{"compound": "Sc3Zr2In3", "space_group": "Immm", "method": "r²SCAN", "maximum local spin magnetic moment μ_spin within a sphere [Bohr magnetons]": 0.36}
{"compound": "InGa2Ge", "space_group": "R-3m", "method": "r²SCAN", "plasma energy ħω_p [eV]": 8.70, "r.m.s. Fermi speed [×10⁵ m/s]": 12.0, "electrical resistivity times electron MFP [×10⁻¹⁶ Ω m²]": 8.19, "lowest Drude plasma frequency [eV]": 8.27, "largest principal plasma frequency [eV]": 8.90, "electrical resistivity times electron mean free path (ρ·λ) for transport along the best axis [×10⁻¹⁶ Ω m²]": 7.84}
{"compound": "Cd5Se3Te2", "space_group": "R3m", "method": "bond-order (force field)", "wavenumber of the lowest-lying optical phonon at the Brillouin zone centre (negative if imaginary) [cm^-1]": 31.14}
{"compound": "Sr2CdTcO6", "space_group": "P-1", "method": "r²SCAN", "minimum technetium–oxygen bond distance d_min [Å]": 1.88, "minimum cadmium–oxygen bond distance d_min [Å]": 2.24, "minimum strontium–oxygen bond distance d_min [Å]": 2.51}
{"compound": "Nb3PtC", "space_group": "Cmcm", "method": "r²SCAN", "remark": "metallic, and in good metals electrons carry most of the heat", "ratio of bulk modulus to shear modulus": 2.85, "longitudinal sound velocity [km/s]": 5.69, "shear wave velocity [km/s]": 2.78, "average sound velocity [km/s]": 3.12, "Debye temperature θ_D [K]": 375, "lower limit of lattice thermal conductivity [W/m·K]": 1.0}
{"compound": "GeSe", "space_group": "R-3m", "system": "at 600 K", "method": "r²SCAN+rVV10", "upper cut-off frequency enclosing 50% of the integrated spectral thermal conductivity κ(ω) [cm^-1]": 49, "upper cut-off frequency enclosing 90% of the integrated spectral thermal conductivity κ(ω) [cm^-1]": 104}
{"compound": "B19 TiAu", "space_group": "Pmma", "method": "r²SCAN", "d ln μ/d ln V of the magnetic moment μ": 0.98, "B [GPa]": 145}
{"compound": "Mn3(SeO3)3·H2O", "space_group": "P-1", "method": "r²SCAN+U", "electron density-of-states effective mass [m_e]": 10, "N_c at 300 K [per cm³]": 8.4e+20, "separation between the lowest conduction band and the next one of the same spin [eV]": 0.00, "hole eff. mass [m_e]": 2.6, "hole density-of-states effective mass [m_e]": 3.5, "300 K effective density of valence-band states N_V [per cm³]": 1.6e+20}
{"compound": "NbVCAs", "space_group": "P63mc", "method": "r²SCAN", "optical absorption per unit volume of a small spherical particle in water between 400 and 700 nm [μm²/μm³]": 14, "optical absorption per unit volume of a small spherical particle in water between 700 and 1350 nm [μm²/μm³]": 4.7}
{"compound": "Sr3LaMn2W2O12", "space_group": "P1", "method": "r²SCAN+U", "lanthanum 5d occupation number per atom": 1.1, "band center ε_5d − E_VBM of occupied La states [eV]": -4.81, "lanthanum 4f occupation number per atom": 0.2, "band center ε_4f − E_VBM of occupied La states [eV]": -3.75, "manganese 3d occupation number per atom": 5.2, "band center ε_3d − E_VBM of occupied Mn states [eV]": -3.18}
{"compound": "ScCuSi", "space_group": "P-62m", "system": "(11-21) surface plane, top layer CuSi, then Sc and, on the other side, top layer 2 Si, then 2 Sc", "method": "r²SCAN", "average surface formation energy [J m⁻²]": 1.61, "tensile surface stress averaged over both faces and all in-plane directions [N/m]": 0.9}
{"compound": "MgGa2SnAs4", "space_group": "I-42m", "system": "magnesium-site aluminum, under the most favorable growth conditions for the defect", "method": "r²SCAN+rVV10 with HSE06 band edges", "E_form (E_F at midgap) [eV]": -0.05}